Within PBEsol+DMFT, the orthorhombic NiVSi(010) surface [Pnma] (7.0-Å-thick slab) is found to have a linear specific heat coefficient γ of 17.490 mJ/(mol K²).
Within r2SCAN+U, quasi-harmonic to first order, at constant pressure, with the electrons' part, if any, Li5Cr2V5O12 [P1] is found to have a constant-pressure heat capacity Cp at room temperature calculated with r2SCAN+U of 456 J/(mol K).
Within DFT (r2SCAN), orthorhombic Au₄SrSi₂ [Cmmm] is found to have an energy above hull (E_hull) of 14 meV atom⁻¹, a cohesive energy of the solid of 3.97 eV/atom, an electronic DOS g(EF) of 0.37 per eV per atom, a bare linear specific-heat coefficient γb of 6.09 mJ/(mol K²), a theoretical density of 11.42 g/cc and a formation energy with SOC of -0.428 eV/atom.
Within r2SCAN+U, orthorhombic WCrYO₆ [Pna2₁] is found to have a constant-volume heat capacity at 50 K of 17.1 J/(mol K), a constant-volume heat capacity at 100 K of 57.6 J/(mol K), a constant-volume heat capacity at 200 K of 126.9 J/(mol K), a constant-volume heat capacity at 298 K of 164.7 J/(mol K), a constant-volume heat capacity at 600 K of 205.2 J/(mol K) and a constant-volume heat capacity at 1000 K of 216.9 J/(mol K).